Calculated properties

ScIn2Se4 [R-3m] by r2SCAN+rVV10 => field gradient Vzz (Sc) 0.01 ×10²¹ V/m², field gradient Vzz (In) -2.70 ×10²¹ V/m², field gradient's asymmetry (In) 0.00, quadrupole coupling size (In) 50.4 MHz, highest NQR line (In) 8.40 MHz
BaV2F7 [P21/c] by r2SCAN+U => field gradient Vzz (Ba) 7.46 ×10²¹ V/m², field gradient's asymmetry (Ba) 0.28, quadrupole coupling size (Ba) 42.6 MHz, highest NQR line (Ba) 21.6 MHz
Ti6GaAs2 [P-62m] by r²SCAN => field gradient Vzz (Ga) -4.49 ×10²¹ V/m², field gradient's asymmetry (Ga) 0.00, quadrupole coupling size (Ga) 18.6 MHz, highest NQR line (Ga) 9.28 MHz, field gradient Vzz (As) 3.17 ×10²¹ V/m², field gradient's asymmetry (As) 0.00
Ni6GaSn [P-6m2] by r²SCAN => field gradient Vzz (Ga) -1.20 ×10²¹ V/m², field gradient's asymmetry (Ga) 0.23, quadrupole coupling size (Ga) 4.96 MHz, highest NQR line (Ga) 2.50 MHz, field gradient Vzz (Sn) -1.10 ×10²¹ V/m², field gradient's asymmetry (Sn) 0.42
Sc6Co5Ga [Immm] by r²SCAN => field gradient Vzz (Ga) 0.78 ×10²¹ V/m², field gradient's asymmetry (Ga) 0.74, quadrupole coupling size (Ga) 3.21 MHz, highest NQR line (Ga) 1.75 MHz
thorium nitride chloride [P4/nmm] by r²SCAN => field gradient Vzz (Th) 22.3 ×10²¹ V/m², field gradient's asymmetry (Th) 0.00, quadrupole coupling size (Th) 1674 MHz, highest NQR line (Th) 502 MHz, field gradient Vzz (N) 0.51 ×10²¹ V/m², field gradient's asymmetry (N) 0.00
CaAg2Zn [Pnma] by r²SCAN => field gradient Vzz (Ca) 1.69 ×10²¹ V/m², field gradient's asymmetry (Ca) 0.74, quadrupole coupling size (Ca) 1.67 MHz, highest NQR line (Ca) 0.336 MHz, field gradient Vzz (Ag) -6.24 ×10²¹ V/m², field gradient's asymmetry (Ag) 0.89
Ra2N2I [C2/c] by r2SCAN+rVV10 => field gradient Vzz (Ra) -7.51 ×10²¹ V/m², field gradient's asymmetry (Ra) 0.76, field gradient Vzz (N) -5.00 ×10²¹ V/m², field gradient's asymmetry (N) 0.38, quadrupole coupling size (N) 2.47 MHz, highest NQR line (N) 2.09 MHz
NaAgIrF6 [P-31c] by r²SCAN => field gradient Vzz (Na) 0.70 ×10²¹ V/m², field gradient's asymmetry (Na) 0.00, quadrupole coupling size (Na) 1.76 MHz, highest NQR line (Na) 0.879 MHz, field gradient Vzz (Ag) -4.69 ×10²¹ V/m², field gradient's asymmetry (Ag) 0.15
BaSeCl [Immm] by r2SCAN+rVV10 => field gradient Vzz (Cl) -0.71 ×10²¹ V/m², field gradient's asymmetry (Cl) 0.68, quadrupole coupling size (Cl) 1.40 MHz, highest NQR line (Cl) 0.750 MHz
Cs4PbNp3O12 [Im-3m] by r2SCAN+U => field gradient Vzz (Cs) 8.76 ×10²¹ V/m², field gradient's asymmetry (Cs) 0.00, quadrupole coupling size (Cs) 0.726 MHz, highest NQR line (Cs) 0.156 MHz, field gradient Vzz (Pb) 0.00 ×10²¹ V/m²
Fe2ZrIn [Pmma] by r²SCAN => field gradient Vzz (Zr) 5.08 ×10²¹ V/m², field gradient's asymmetry (Zr) 0.43, quadrupole coupling size (Zr) 21.6 MHz, highest NQR line (Zr) 6.27 MHz, field gradient Vzz (In) 5.72 ×10²¹ V/m², field gradient's asymmetry (In) 0.37
La12Rh6In [Im-3] by r²SCAN => field gradient Vzz (La) -8.02 ×10²¹ V/m², field gradient's asymmetry (La) 0.39, quadrupole coupling size (La) 40.0 MHz, highest NQR line (La) 8.43 MHz, field gradient Vzz (Rh) 12.2 ×10²¹ V/m², field gradient's asymmetry (Rh) 0.67
V2W3Al [C2/m] by r²SCAN => field gradient Vzz (Al) 0.77 ×10²¹ V/m², field gradient's asymmetry (Al) 0.91, quadrupole coupling size (Al) 2.75 MHz, highest NQR line (Al) 0.737 MHz
Sc3RhGaAl2Si2 [Amm2] by r²SCAN => field gradient Vzz (Rh) 2.69 ×10²¹ V/m², field gradient's asymmetry (Rh) 0.99, field gradient Vzz (Ga) -6.82 ×10²¹ V/m², field gradient's asymmetry (Ga) 0.51, quadrupole coupling size (Ga) 28.2 MHz, highest NQR line (Ga) 14.7 MHz
Nb2FeGe2 [C2/m] by r²SCAN => field gradient Vzz (Fe) 3.73 ×10²¹ V/m², field gradient's asymmetry (Fe) 0.66